DFT results

| compound | space group | system | theory | remark | formation energy with Fermi level in mid gap [eV] |
|---|---|---|---|---|---|
| Cd3Se2S | Cc | interstitial S, in the growth that favours it most | r²SCAN+rVV10 with HSE06 band edges | - | 1.70 |
| cuspidine-type Pr4Ga2O9 | - | Zr incorporated on the Pr sublattice, crystallographic site 4e at (0.47, 0.59, 0.19), synthesis conditions most favoring the defect | r²SCAN with HSE06 band edges | - | 0.02 |
| ZnBr2 | I41/acd | Se on Br's site, site 32g at 0.01 -0.0 0.88, in the growth that favours it most | r²SCAN+rVV10 with HSE06 band edges | - | 1.45 |
| Ni2Sc2O7 | Fd-3m | N on O's site, site 48f at 0.34 0.12 0.12, in equilibrium with the phases into which the crystal would decompose | r²SCAN with HSE06 band edges | - | 4.36 |
| chalcopyrite silver indium selenide | No. 122 | Ag antisite on the In site, at the allowed chemical potentials that minimize its formation energy | r²SCAN+rVV10 with HSE06 band edges | further charges may be stable | 1.09 |
| MgZrN2 | R-3m | Zr vacancy, in the growth that favours it most | r²SCAN with HSE06 band edges | - | 6.43 |
| Aurivillius-phase Bi2W2O9 | No. 60 | Pb incorporated on the Bi sublattice, at the allowed chemical potentials that minimize its formation energy | r²SCAN with HSE06 band edges | - | 0.83 |
| Er2HfS5 | No. 62 | Co incorporated on the Hf sublattice, at the allowed chemical potentials that minimize its formation energy | r²SCAN with HSE06 band edges | - | 1.50 |
| Tl3SbS3 | No. 160 | S vacancy, at the allowed chemical potentials that minimize its formation energy | r²SCAN+rVV10 with HSE06 band edges | further charges may be stable | 1.05 |
| SrMgP3O2N5 | No. 14 | Mg antisite on the Sr site, at the allowed chemical potentials that minimize its formation energy | r²SCAN with HSE06 band edges | - | 1.08 |
| L21 Ru2TiSn | - | Sn vacancy, at the allowed chemical potentials that minimize its formation energy | r²SCAN with HSE06 band edges | further charges may be stable | 0.87 |
| Mg2(SeO3)F2 | Pnma | interstitial F, in the growth that favours it most | r²SCAN with HSE06 band edges | - | 1.07 |
| SrGa2Si2O8 | P21/c | Si on Ga's site, site 4e at 0.07 0.69 0.05, in the growth that favours it most | r²SCAN with HSE06 band edges | further charges may be stable | -0.97 |
| As2O5 | P212121 | interstitial O, in equilibrium with the phases into which the crystal would decompose | r²SCAN with HSE06 band edges | further charges may be stable | 3.30 |
| Sr4RhTaO8 | No. 65 | O vacancy, most favourable growth environment for this defect, position 4i, (x, y, z) = (0, 0.16, 0) | r²SCAN with HSE06 band edges | further charges may be stable | 2.10 |
| orthorhombic Cu3AsS4 | - | As self-interstitial, at the allowed chemical potentials that minimize its formation energy | r²SCAN with HSE06 band edges | further charges may be stable | 2.99 |
| LiBeN | No. 14 | Al incorporated on the Be sublattice, at the allowed chemical potentials that minimize its formation energy | r²SCAN with HSE06 band edges | - | 1.03 |
| yttrium scandate | No. 73 | O self-interstitial, at the allowed chemical potentials that minimize its formation energy | r²SCAN with HSE06 band edges | further charges may be stable | 0.37 |
| Sr4Se3S | No. 166 | Se antisite on the S site, at the allowed chemical potentials that minimize its formation energy | r²SCAN+rVV10 with HSE06 band edges | - | -0.03 |
| NaDySe2 | No. 166 | F incorporated on the Se sublattice, at the allowed chemical potentials that minimize its formation energy | r²SCAN+rVV10 with HSE06 band edges | - | -0.05 |
| TbHo3S6 | No. 11 | Ho vacancy, crystallographic site 2e at (0.16, 0.25, 0.58), synthesis conditions most favoring the defect | r²SCAN with HSE06 band edges | - | 2.12 |
| CuScHfSe4 | No. 74 | Al incorporated on the Hf sublattice, at the allowed chemical potentials that minimize its formation energy | r²SCAN with HSE06 band edges | - | 0.58 |
| LiSbF6 | R-3 | interstitial H, in the growth that favours it most | r²SCAN with HSE06 band edges | - | 0.18 |
| HP3-silicon disulfide | - | As incorporated on the Si sublattice, at the allowed chemical potentials that minimize its formation energy | r²SCAN with HSE06 band edges | - | 1.19 |